| Crystal | Space group | System | Functional | Remark | Result |
|---|---|---|---|---|---|
| monoclinic OsSbSe | P21/c | at 300 K | r²SCAN | - | frequency below which heat is carried (50%) 71 cm-1; frequency below which heat is carried (90%) 136 cm-1 |
| Zn2(SO3)(SO4) | P-1 | at 300 K | r²SCAN | - | median free path (heat carriers) 21 nm; median speed (heat carriers) 2.6 km/s; median lifetime (heat carriers) 6.2 ps |
| Li2GaBTe4 | I-4 | - | r²SCAN | - | energy of formation -0.50 eV/atom |
| tetragonal CrSiPO | P4/nmm | - | r²SCAN | - | density 3.24 g/cm³ |
| MoSeS | P-6m2 | interstitial H | r2SCAN+rVV10 with HSE06 band edges | - | transition level above valence band (+1/0) 0.93 eV; transition level below conduction band (+1/0) 0.06 eV |
| FeInGaF6 | C2 | - | GW (G₀W₀@r2SCAN) | - | calculated least direct gap 4.74 eV; calculated band gap with spin-orbit coupling 4.36 eV; distance between the two spins' valence tops 1.87 eV; distance between the two spins' conduction bottoms 0.31 eV; quasiparticle weight at valence top 0.72; quasiparticle weight at conduction bottom 0.84 |
| TiMnAs2 | P-3m1 | - | r²SCAN | - | energy of formation -0.78 eV/atom |
| amorphous zirconium-oxygen (33.3 at.% Zr and 66.7 at.% O) | - | Cd_Zr center, mean over sites, Fermi level at the valence band's top, against hcp Cd and ω-Zr | r²SCAN | the same calculation in HSE06 failed its lab check; a learned potential made the glass | formation energy (charge -1) 10.82 eV; formation energy (charge -2) 11.37 eV |
| orthorhombic Hf5Ru6Al | Immm | - | r²SCAN | - | wavelength (dip in reflectance) 460 nm; reflectance (dip in reflectance) 45 % |
| 4H-SiC(0001) with a ZrIr2 overlayer | - | - | r²SCAN | - | interface energy 1.23 J/m² |
| BaLa2S4 | Pnma | at 300 K | r2SCAN+rVV10 | - | lattice thermal conductivity within one 100 nm grain (a) 1.2 W/(m K); lattice thermal conductivity within one 100 nm grain (b) 2.1 W/(m K); lattice thermal conductivity within one 100 nm grain (c) 1.2 W/(m K) |
| hexagonal V2SiO7 | P63/m | - | r²SCAN | - | mean Bader charge (V) 2.33 e; mean Bader charge (Si) 3.36 e; mean Bader charge (O) -1.15 e |
| tetragonal AlGaAs2(100) [zincblende (110)] covered by tetragonal Ga2AsP(112) [zincblende (110)], fit 4 | - | - | r2SCAN+rVV10 with dielectric-dependent hybrid r2SCAN band edges | not checked against measurements | valence offset (film less substrate) 0.10 eV; conduction offset (film less substrate) 0.09 eV |
| orthorhombic La3GaO6 | Cmc21 | small electron polaron | r²SCAN | - | trapping energy 0.50 eV; level below conduction band 2.22 eV; distortion energy 1.72 eV |
| Ba2ZnN2 | I4/mmm | - | r2SCAN + spin-orbit coupling | - | r2SCAN gap with the coupling 0.67 eV |
| trigonal Ti2Sn2S7Se | P3m1 | - | HISS | - | calculated band gap 0.98 eV |
| tetragonal Ca10CuAg | I4/mmm | -1.2% biaxial strain in the (110) plane | PET-OMat-S (machine-learned potential) | - | volume 35.2 Å³/atom |
| tetragonal K2NaO(NO2) | I4cm | - | r²SCAN | - | hole mass (in the ab plane) 1.9 m_e |
| CuSc2Te4 | Fd-3m | (100) surface | r²SCAN | - | surface energy 0.42 J/m2 |
| tetragonal potassium uranate | I4/mmm | - | G₀W₀@r2SCAN (with r2SCAN's spin-orbit coupling added) | - | calculated least direct gap by G0W0 with spin-orbit coupling 4.69 eV; calculated excess of the least direct gap over the band gap by G0W0 with spin-orbit coupling 0.27 eV |
| 4H-silicon carbide | - | Ru_C center, site 2a at 0 0 0.19 | HSE06 | - | zero phonon line (electron capture at charge +1) 2.14 eV; relaxation energy (electron capture at charge +1) 0.74 eV; mean phonon energy (electron capture at charge +1) 54 meV; classical barrier to nonradiative capture (electron capture at charge +1) 0.66 eV; emission peak if radiative (electron capture at charge +1) 1.40 eV; emission width at 300 K (electron capture at charge +1) 0.53 eV |
| triclinic C28H26Si2 | P-1 | - | r2SCAN+rVV10 | - | elastic constant (C44) 2.8 GPa; elastic constant (C55) 8.9 GPa; elastic constant (C66) 6.7 GPa; elastic constant (C14) 0.6 GPa; elastic constant (C15) 2.4 GPa; elastic constant (C16) 4.7 GPa |
| 1T-ZrSe2 | P-3m1 | N on Se's site, in the growth that favours it most | r2SCAN+rVV10 with HSE06 band edges | - | formation energy with Fermi level at valence band top (charge 0) 1.37 eV; formation energy with Fermi level at valence band top (charge -1) 1.38 eV |
| Na3Ni2FeO6 | C2/m | - | r2SCAN + spin-orbit coupling | - | magnetic anisotropy constant 0.013 MJ/m³; magnetic anisotropy energy 0.0034 meV per magnetic atom |
| β-technetium trichloride | - | neutral Va_Cl center (site 2 of 2), 32-atom cell, Cl-rich | HSE06 | doubtful: it includes the strain energy of another functional's geometry | defect formation energy 2.78 eV |
| rhombohedral RbLaO2 | R-3m | - | r2SCAN shifted to the HSE06 gap | - | refractive index at long wavelengths 1.85; electronic permittivity 3.42; refractive index at 589 nm 1.88; birefringence at long wavelengths 0.081; birefringence at 589 nm 0.088; Abbe number 36 |
| hexagonal LaMg6Ag4 | P-6m2 | - | r²SCAN | metallic, and in good metals electrons carry most of the heat | bulk over shear modulus 2.77; longitudinal sound speed 4.09 km/s; transverse sound speed 2.02 km/s; mean sound speed 2.26 km/s; Debye temperature 242 K; minimum lattice thermal conductivity 0.58 W/(m K) |
| Li4Dy3BiS8 | R-3m | - | r²SCAN | - | energy of formation -1.80 eV/atom |
| rhombohedral Cu3ZnCr8Se16 | R3m | - | r²SCAN | - | net moment 0.77 μB/atom |
| MgInCl3 | Pnma | - | r2SCAN+rVV10 | - | quadrupole coupling size (In) 52.3 MHz; highest NQR line (In) 8.38 MHz |
| cubic MgNiCuIn | F-43m | - | r²SCAN | - | interband ε2 (0.5 eV) 27; interband ε2 (0.75 eV) 7.3; interband ε2 (1 eV) 4.0; interband ε2 (1.25 eV) 3.8; interband ε2 (1.5 eV) 6.2; interband ε2 (2 eV) 8.7 |
| monoclinic C2H6ClCuN7 | P21/c | - | r2SCAN+rVV10 | - | elastic constant (C44) 8.7 GPa; elastic constant (C55) 6.3 GPa; elastic constant (C66) 8.3 GPa; elastic constant (C15) -0.2 GPa; elastic constant (C25) 0.2 GPa; elastic constant (C35) 6.1 GPa |